{"formula": "yttrium scandium oxide (Y3ScO6)", "sg": "#206", "xc": "DFT (r2SCAN)", "Y-site V_zz [×10²¹ V/m²]": -7.87, "EFG asymmetry parameter η at the Y site": 0.98, "Sc-site V_zz [×10²¹ V/m²]": 4.18, "EFG asymmetry parameter η at the Sc site": 0.00, "abs(C_Q) for Sc [MHz]": 22.3, "maximum scandium nuclear quadrupole resonance (NQR) frequency [MHz]": 4.77}